DFT results

Crystal & Space group & System & Functional & Frequency below which phonons contribute 50% of κ$_L$ [cm^-1] & Frequency below which phonons contribute 90% of κ$_L$ [cm^-1] \\
\hline
La$_2$MnCuAs$_2$O$_2$ & P$\bar{4}$m2 & 600 K & r2SCAN meta-GGA & 59 & 350 \\
dysprosium tungstate & C2/c & 300 K & r2SCAN meta-GGA & 47 & 257 \\
FeGeOS & Pca2$_1$ & 300 K & r2SCAN meta-GGA & 41 & 126 \\
PtRhF$_6$ & P$\bar{1}$ & 300 K & r2SCAN meta-GGA & 66 & 155 \\
Na$_5$TaO$_5$ & C2/c & 300 K & r2SCAN meta-GGA & 53 & 204 \\
YInS3 & P21/m & at 300 K & r²SCAN+rVV10 & 29 & 128 \\
SnIrSe & P2$_1$/c & 600 K & r2SCAN meta-GGA & 52 & 109 \\
BaPt(AsO$_4$)$_2$ & P$\bar{3}$ & 300 K & r2SCAN meta-GGA & 47 & 229 \\
vanadium monoxide & Pmmn & 600 K & r²SCAN+U & 135 & 244 \\
SrAg$_2$SnSeS$_3$ & P1 & 300 K & r²SCAN+rVV10 & 27 & 97 \\
Sr$_4$CrMoO$_8$ & C2/m & 600 K & r²SCAN+U & 70 & 380 \\
CsPt$_2$Se$_3$ & R$\bar{3}$m & 300 K & r²SCAN+rVV10 & 35 & 141 \\
SrTaO$_3$ & Pnma & 300 K & r2SCAN meta-GGA & 134 & 368 \\
Gd$_3$AlCrS$_7$ & P1 & 600 K & r2SCAN meta-GGA & 35 & 76 \\
Y$_3$TaO$_7$ & P$\bar{1}$ & 300 K & r2SCAN meta-GGA & 52 & 234 \\
Zn2Ge2As3P & C2 & at 600 K & r2SCAN meta-GGA & 48 & 107 \\